Calculated properties

formula, symmetry, method, atomic volume [A^3/atom]
FeCo3Au3, R3m, EAM (force field), 13.8
MgAuF5, "P-1, No. 2", DFT (r2SCAN), 13.6